Ca$_{2}$CdSnCl$_{8}$ in P2/m by r²SCAN+rVV10 → unit cell volume 327.0 Å³, number of formula units Z 1, volume per atom 27.25 Å³